TlYOSe in P4/nmm / r2SCAN+rVV10 / energy above hull: 48 meV/atom / cohesive energy: 5.34 eV/atom / density: 7.37 g/cm³ / formation energy with spin-orbit coupling: -2.251 eV/atom
PdTa in No. 129, uniaxially strained by +0.8% along [100] / GGA-PBEsol / theoretical band gap: 0.00 eV
MgFeO4B in No. 62 / r2SCAN+U / volume: 9.7 Å³/atom
SnSb2Te4 in No. 166, under uniaxial strain of -1.5% in the [1-100] direction, other dimensions fixed / rVV10 / lowest optical phonon at the zone centre (negative if imaginary): 33.16 cm⁻¹
GaY2Sc2N5 in No. 166 / PBEsol0 / theoretical smallest direct gap: 2.734 eV / shear modulus (Hill average): 109.3 GPa / Young's modulus (Hill average): 278.9 GPa / elastic constant C11: 371.5 GPa / elastic constant C12: 146.7 GPa / elastic constant C13: 102.2 GPa
CdCuAgSiS4 in No. 82, at T = 300 K / r²SCAN / lattice thermal conductivity within one 100 nm grain (a): 1.1 W/(m K) / lattice thermal conductivity within one 100 nm grain (b): 1.1 W/(m K) / lattice thermal conductivity within one 100 nm grain (c): 0.77 W/(m K)
LiFePO4 (LFP) in No. 63 / r2SCAN+U / highest phonon frequency: 1149 cm-1 / highest longitudinal phonon frequency at gamma: 1148 cm-1 / mean phonon frequency: 463 cm-1 / Debye temperature of the mean phonon frequency: 887 K / widest phonon gap: 296 cm-1 / zero point energy: 86.0 meV/atom
CdTe (100)/MgO (100) / r2SCAN+rVV10 / work of separation: 0.423 J/m² / shortest distance across: 2.38 Å / interface dipole: 1.47 eV
Pd6Au5As in Immm / r²SCAN / density: 14.54 g/cm³ / energy above competing phases: 2 meV/atom / cohesive energy: 3.89 eV/atom / states at Fermi level: 0.28 per eV per atom
Mg2GeS4 in No. 121 / r²SCAN / distance to the next valence band: 0.25 eV
Pd5Co3 in No. 123, biaxial ε∥ = +3%, (001) plane / GGA-PBEsol / energy relative to the unstrained cell: 15.93 meV/atom / mean in-plane stress, positive in tension: 5.747 GPa
TbSF in No. 129, substitutional Br on the S site (Br_S) / r2SCAN with HSE06 band edges (remark: 4f levels left out) / transition level above valence band (+1/0): 2.15 eV / transition level below conduction band (+1/0): 0.02 eV
Sc3Rh4In in R-3m / r²SCAN / field gradient Vzz (In): 1.23 ×10²¹ V/m² / field gradient's asymmetry (In): 0.00 / quadrupole coupling size (In): 23.0 MHz / highest NQR line (In): 3.84 MHz
Bi4Sr3BaO12 in No. 1 / r²SCAN / volume: 15.8 Å³/atom
In5MgCa6 in No. 65 / r²SCAN / interband ε2 (3 eV): 7.5 / interband ε2 (5 eV): 3.4
SrCaMnGaO5 in C2 / r2SCAN+U / energy above hull: 1 meV/atom / density: 4.80 g/cm³
Cc Ga2S3(010) on P63/mmc MoTe2(0001) / r2SCAN+rVV10 / shortest distance across: 2.93 Å
GaNiCa in No. 129 / GGA-PBEsol / formation energy: -0.44 eV/atom
ScZr2Ga6 in P6/mmm / r²SCAN / volume: 17.8 Å³/atom
ZnIn2Te4 (100) covered by CdGeAs2 (101) / r2SCAN+rVV10 with HSE06 band edges / valence offset (film less substrate): 0.0454 eV / conduction offset (film less substrate): -0.947 eV
Co3Ni3RuTi in No. 38, at the lattice parameters of TiRuNi3Al3 / r²SCAN (remark: doubtful: the cell isn't fully relaxed) / density of states within about 0.2 eV of the Fermi level: 1.033 states/eV per atom / spin polarisation near the Fermi level: -65.12 % / largest spin moment on one atom: 2.052 μB
WTa6 in No. 12 / r²SCAN (remark: metallic, and in good metals electrons carry most of the heat) / bulk over shear modulus: 2.97 / longitudinal sound speed: 4.27 km/s / transverse sound speed: 2.06 km/s / mean sound speed: 2.32 km/s / Debye temperature: 265 K / minimum lattice thermal conductivity: 0.69 W/(m K)
BiMgBaF (100) surface in No. 129, 13.9-Å-thick slab / HISS+SOC / surface electron affinity: 2.15 eV
Fe0.62B0.24Co0.07Hf0.07 glass / r²SCAN (remark: a learned potential made the glass) / density: 8.30 g/cm³
Ag2AuNpCl8 in P-1 / r2SCAN+rVV10 / mean electron effective mass: 11.00 m_e
Zn4Cu3MgLa2 in No. 115 / r²SCAN / colour CIELAB (L*): 82 / colour CIELAB (a*): -1 / colour CIELAB (b*): 3 / colour CIELAB (C*): 3
AlPt7 in No. 225, uniaxially strained by +1% along [111] / EAM (force field) / volume: 15.1 Å³/atom
GaNaOS in No. 26 / r²SCAN / hole mass (along a): 1.5 m_e / hole mass (along c): 2.0 m_e / hole mass (along b): 2.7 m_e
CrW2V2 in No. 12 / r²SCAN / nearest neighbours (V–Cr): 2.58 Å / nearest neighbours (V–W): 2.59 Å / nearest neighbours (W–Cr): 2.60 Å
AcBa2KS4 in No. 10 / r2SCAN+rVV10 / theoretical least direct gap: 1.94 eV / theoretical band gap with spin-orbit coupling: 1.91 eV
ZrCuKS3 in No. 63 / r²SCAN / volume: 21.6 Å³/atom
NiCu2F8 in No. 5 / r2SCAN+U / density: 4.06 g/cm³ / energy above competing phases: 61 meV/atom